Computed values

formula  space group  method  E − EWZ [meV per atom]
aluminum nitride (AlN)  R3m  MEAM (force field)  18.39